First-principles data

a largely disordered BeTa/a-Al2O3 gate stack, with 7 O/nm² at the interface was studied in DFT-r2SCAN (remark: a learned potential made the glass; this method failed its lab check), where its effective work function (EWF) equals 3.809 eV.
an Os3Hf/a-SiO2 gate stack was studied in DFT-r2SCAN (remark: a learned potential made the glass), where its effective work function (EWF) equals 4.063 eV and its work function of the separated electrode equals 3.905 eV.
a Fe3Lu/a-ZrO2 gate stack was studied in DFT-r2SCAN (remark: a learned potential made the glass; this method failed a lab check: effective work function on HfO₂), where its effective work function (EWF) equals 3.712 eV.
a crystalline NbZrC2/a-ZrO2 gate stack, with 7 O/nm² at the interface was studied in DFT-r2SCAN (remark: a learned potential made the glass; this method failed its lab check), where its effective work function (EWF) equals 3.480 eV.
a crystalline NiPt/a-ZrO2 gate stack was studied in DFT-r2SCAN (remark: a learned potential made the glass; this method failed its lab check), where its effective work function (EWF) equals 4.643 eV.
Within DFT-r2SCAN, a Tc3Pt/a-ZrO2 gate stack (remark: a learned potential made the glass; this method failed a lab check: effective work function on HfO₂) is found to have an effective work function (EWF) of 4.451 eV.
Within DFT-r2SCAN, a crystalline Nb3TaN4/a-Al2O3 gate stack, with 2 O/nm² at the interface (remark: a learned potential made the glass; this method failed its lab check) is found to have an effective work function (EWF) of 4.600 eV.